Simulation summary

At the HSE06, on the structure from r2SCAN, of the electrons alone, at long wavelengths level, Rb4WRe2O12 (C2) shows a refractive index n (HSE06) of 1.544 and a HSE06-calculated refractive-index anisotropy Δn of 0.005. At the HSE06 level, Mg6Y2S9 (C2/m, No. 12) shows a calculated band gap E_g of 2.93 eV. At the HSE06 level, AlLaF6 (R-3, No. 148) shows a calculated band gap E_g of 9.09 eV. According to PBE, MnVB (Cmcm, No. 63) has a density of 6.64 g/cm^3, an E_coh per atom of 5.67 eV atom⁻¹ and a N(E_F) of 1.03 per eV per atom. At the RPBE level, calcium difluoride (Fm-3m, No. 225) (external pressure of 5 GPa) shows an orientationally averaged effective hole mass (harmonic average) of 2.052 m_e. At the PBE0 level, Pb3BaF8 (Pm, No. 6) shows a calculated minimum direct energy gap of 6.62 eV, a density of 7.40 g/cm^3 and a signed distance to the hull of all other phases (positive above) of 23 meV atom⁻¹. Experimentally, unstrained CaO (phase not stated) has an electron mass of 0.68 m_e (700 to 800 K, polaron, Hall mobility). At the LDA level, rock-salt CaO (Fm-3m) (-0.8% uniaxial strain along [111]) shows a m_e* of 0.54 m_e. According to r²SCAN, BeSiP2 (Pna21) has a formation energy per atom of -0.44 eV atom⁻¹. According to r2SCAN+D4, Li4TeCl2 (Fddd, No. 70) has an average volume per atom of 20.1 Å³ per atom. At the PET-OMAD-S (machine-learned potential) level, CsLaS2 (R-3m) shows a θ_D from the mean sound velocity of 208.8 K. According to r²SCAN, Au3Rb3Sb2 (R-3m, No. 166) has a density of 6.73 g/cm^3, a signed distance to the hull of all other phases (positive above) of -34 meV atom⁻¹ and an E_coh per atom of 2.75 eV atom⁻¹. At the r2SCAN+rVV10 level, TlSr2F2 (I4/mmm) shows a maximum local moment m_max of 0.57 μB, a saturation magnetization of 0.00 T and a magnetic energy difference ΔE = E_other − E_FM (lowest-energy other order) of -55 meV per magnetic atom.